Within DFT-PBEsol, BaSrSnO4 (Cmc21) is found to have a unit cell volume of 435.5 Å³, a number of atoms in the cell of 28 and a volume per atom of 15.56 Å³.

Within r2SCAN+D3(BJ), WMo3S6Se2 (Cm, monoclinic) is found to have a unit cell volume of 445.1 Å³ and a number of formula units Z of 2.

C2H8Cl2N4O2Zn (P-1, triclinic) was studied in rVV10, where its unit cell volume equals 422.7 Å³ and its number of formula units Z equals 2.

Within DFT-r2SCAN, Sc3VRu4 (R-3m, rhombohedral) is found to have a unit cell volume (hexagonal axes, Z = 3) of 372.6 Å³.

Within DFT (LDA), Be2Hf2AlSb (P-6m2) is found to have a unit cell volume of 93.86 Å³ and a number of formula units Z of 1.

Within DFT-PBE, Pr2Pd9Ni12Ge6 (Fm-3m, cubic) is found to have a unit cell volume of 1735 Å³ and a number of atoms in the cell of 116.

Sc2IrAg (Immm, orthorhombic) was studied in DFT-r2SCAN, where its unit cell volume equals 143.7 Å³ and its number of atoms in the cell equals 8.

Within DFT-PBEsol, SnGe6Pb (P3m1, trigonal) is found to have a unit cell volume of 208.5 Å³ and a number of atoms in the cell of 8.

Within r2SCAN+U, K3CeBr6 (P2_1/c, monoclinic) is found to have a unit cell volume of 750.2 Å³ and a number of formula units Z of 2.

Within DFT-r2SCAN, LaPtP (I41md) is found to have a unit cell volume of 254.6 Å³ and a number of atoms in the cell of 12.

matlockite-type BaFCl (P4/nmm) was studied in PET-MAD-S 1.6 (machine-learned potential), where its unit cell volume (Z = 2) equals 140.7 Å³.

greenockite (CdS) was studied in DFT-r2SCAN, where its unit cell volume equals 101.9 Å³ and its number of formula units Z equals 2.